Calculated properties

Compound	Symmetry	Case	Method	Remark	Surface energy [J/m²]
K₃Ta₃O₁₂B₂	P6̄2m, no. 189	(101̄0) surface	r2SCAN	-	1.12
Sn₄GaInK₂	P2₁2₁2₁, no. 19	(013) surface	r2SCAN+rVV10	perhaps lowered by a distortion	0.61
Y4Ni3ZrO14	R-3m	(10-11) surface, no spin	r2SCAN+U	may be polar	1.46
NiCoTi₂Si₂	Pmc2₁, no. 26	(010) surface, film thickness 20.7 Å	r2SCAN	-	2.75
Rh₃W	P6₃/mmc, no. 194	(303̄1) surface	r2SCAN	-	2.82
W₂Cr₂InO₃F₉	R32, no. 155	(0001) surface	r2SCAN+U	may be polar	1.11
Zr6Ti12O	R-3m	(0001) surface	r2SCAN	-	1.87
BeZnTe₂	Pmc2₁, no. 26	(130) surface	r2SCAN	-	0.31
Hf₃Sb	I4̄, no. 82	(110) surface, film thickness 15.7 Å	HSE03	doubtful: it includes the strain energy of another functional's geometry	1.55
ZnHf₂	I4/mmm, no. 139	(116) surface	r2SCAN	-	2.08
HfZr2TiN4	C2/m	(010) surface, 7.9 Å film	r2SCAN	-	2.81
PdAgF₆	P1̄, no. 2	(011̄) surface, terminated by F over F and F	r2SCAN	-	0.34
Ir₂La₃	R3̄, no. 148	(112̄6) surface, terminated by La₃Ir over La₃Ir₄	r2SCAN	-	0.90
V5Pt	C2/m	(111) surface	r2SCAN	-	2.97
BiNa₂KTe₃	P2₁3, no. 198	(210) surface	r2SCAN	-	0.29
CaAuSb	P63/mmc	(0001) surface, ending in half a plane of Ca over AuSb	r2SCAN	-	0.71
Ce₂N₂Se	P3̄m1, no. 164	(101̄1) surface, film thickness 15.1 Å	PBEsol	-	1.30
Pt₂RhNi	P4/mmm, no. 123	(102) surface	r2SCAN	-	1.82
Ru₂GdGe₂	I4/mmm, no. 139	(103) surface, terminated by Ru over Ge	r2SCAN	-	1.51
InCoSc₃	P6₃/mmc, no. 194	(101̄0) surface, film thickness 17.7 Å	GAM	doubtful: it includes the strain energy of another functional's geometry	1.17
KBiO2	C2/c	(001) surface, ending in O over KBi	r2SCAN	-	0.38
FePaSb	F4̄3m, no. 216	(110) surface	r2SCAN	-	0.82
MnRhPdGa	I-4m2	(100) surface	r2SCAN	-	1.77
Cr₂ThB₆	Immm, no. 71	(100) surface, terminated by Cr2ThB6 over Cr2ThB6	r2SCAN	-	2.86